First-principles data

At the PBEsol level, Cs5CoSO2 in P4/mmm shows a net spin moment of 0.22 Bohr magnetons per atom.
At the r²SCAN level, Cu2MgSiSe2S2 in C2, No. 5 shows a heat capacity per unit mass at constant volume and 298 K of 0.446 J/(g K).
At the r2SCAN+rVV10 level, PrB6(111) on TeO3(0001) shows a minimum atom–atom distance between film and substrate of 1.46 Å and a dipole potential step across the interface of -4.10 eV.
According to HSE12s, Co2HfSi2 in I4/mmm, No. 139 has a lowest ω_opt(Γ) (< 0 if imaginary) of 141.9 cm^-1.
At the r2SCAN+rVV10 level, WMo2Se2S4 in P-6m2, No. 187 shows an electron effective mass m* of 0.66 m0.
According to Boltzmann equation in r2SCAN+rVV10, germanium disulphide (GeS2) in P42/nmc, No. 137 (temperature: 300) has a mean phonon thermal conductivity κ_ph at 300 K calculated using r2SCAN with van der Waals corrections of 24.4 W/m·K, a lowest directional κ_L at 300 K (r2SCAN, phonon BTE) of 1.29 W/m·K, a max-to-min anisotropy ratio of the phonon thermal conductivity at 300 K from r²SCAN BTE calculations of 27.80, a mean relative phonon linewidth at 300 K (BTE, r2SCAN) of 0.80 % and a fractional contribution of intermode tunnelling to κ_ph at T = 300 K from the phonon Boltzmann equation in r2SCAN of 1.00 %.
At the r²SCAN level, Sc5In2Sb in I4/mcm, No. 140 shows a plasma frequency of 2.01 eV, a v_F,rms of 2.25 ×10⁵ m/s, an interconnect figure of merit ρλ of 30.9 ×10⁻¹⁶ Ω m², a smallest intraband plasma frequency of 1.91 eV, an ω_p,max of 2.20 eV and a resistivity–mean free path product along the best axis of 27.5 ×10⁻¹⁶ Ω m².
At the r²SCAN level, YCu3Al2 in P6/mmm, No. 191 shows an interband part of Im ε(ω) at a photon energy of 0.5 eV of 68, an interband part of Im ε(ω) at a photon energy of 0.75 eV of 33, an interband part of Im ε(ω) at a photon energy of 1 eV of 23, an interband part of Im ε(ω) at a photon energy of 1.25 eV of 18, an interband part of Im ε(ω) at a photon energy of 1.5 eV of 13 and an interband part of Im ε(ω) at a photon energy of 2 eV of 9.0.
At the PET-OMat-S (machine-learned potential) level, GeSc2Te4 in I-4m2, No. 119 shows a formation energy of -0.81 eV/atom.
According to r²SCAN, SrPd2Ga in R-3m, No. 166 has a shear modulus of 38.3 GPa, a Young's modulus E of 101 GPa, a Poisson coefficient of 0.32, a calculated density of 7.92 g cm⁻³, a B of 90.5 GPa and an A^U of 0.20.
At the HSE06 level, monoclinic wolframite-type cupric tungstate (remark: not the ground state) shows a computed bandgap energy of 3.07 eV. In experiments on CuWO4 (P-1), the band gap is 2.25 eV.
According to r2SCAN with HSE06 band edges, Bi vacancy in Ba2Bi2O5 in P21/c (in the growth that favours it most) has a formation energy ΔE_f with the Fermi level at the center of the bandgap of 2.04 eV.
According to r²SCAN, Zr2N2O(010) in C2/m, No. 12 (8.5 Å film) has a surface energy of 1.31 J m-2.
At the r2SCAN+rVV10 with HSE06 band edges level, the point defect H(i) in Sr3GeO in Pnma, No. 62 shows a charge-state transition level (+/-) referenced to the VBM of 0.41 eV and a charge-state transition level (+/-) under the CBM of 0.32 eV.
At the r2SCAN+U+rVV10 level, Cu3ScO6(001) in Cmmm, No. 65 shows a surface energy of 1.29 J m-2.
At the r2SCAN+rVV10 level, Ag4TiTe4 in I-42m, No. 121 shows a heat capacity per unit mass at constant volume and 298 K of 0.219 J/(g K).